Simulation summary

* ScPd$_{14}$Ag intermetallic (P4/mmm, No. 123), neutral Pd monovacancy (site 4 of 5), 32-atom simulation cell: BEEF-vdW density of states within about 0.4 eV of the Fermi level 1.210 states/eV per atom
* TiPdNi$_4$ intermetallic (F$\bar{4}$3m, No. 216), neutral Pd-on-Ti antisite defect, 24-atom simulation cell: DFT-PBEsol density of states within about 0.4 eV of the Fermi level 1.198 states/eV per atom